crystal; space group; functional; cohesive energy including spin-orbit coupling [eV atom⁻¹]
Ca₂AlTaO₆; C2/m; DFT-r2SCAN; 6.59
YPt3O6; Cmmm; DFT-r2SCAN; 5.05